Simulation summary

According to DFT-r2SCAN, Mg2CoNiGe2 [Ibam] has a V/N of 15.5 Å3/atom.
At the MACE-MPA-0 (machine-learned potential) level, RuRhCr<sub>2</sub>P<sub>4</sub> [Pm, monoclinic] (remark: not the ground state) shows a V/N of 13.0 Å3/atom.